Simulation summary

With r2SCAN meta-GGA, we obtain for Ho5Tl2Sb2 in Cmce an E_p,mid/E_p,max of the three principal plasma energies of 0.91, a solar absorptance of a flat surface of 53 %, a visible light transmission (VLT) at 10 nm film thickness of 38 %, a Q_LSP (−ε′/ε″) at 633 nm of 0.00, a R(633 nm) of 40 % and a reflectivity difference ΔR between polarisations at λ = 633 nm of 1 points.

Calculations on orthorhombic samarium nickel silicide Sm3NiSi2 in Pnma with r2SCAN meta-GGA yield an E_p,mid/E_p,max of the three principal plasma energies of 0.65, a solar absorptance of a flat surface of 50 %, a visible light transmission (VLT) at 10 nm film thickness of 29 %, a Q_LSP (−ε′/ε″) at 633 nm of 0.00, a R(633 nm) of 49 % and a reflectivity difference ΔR between polarisations at λ = 633 nm of 3 points.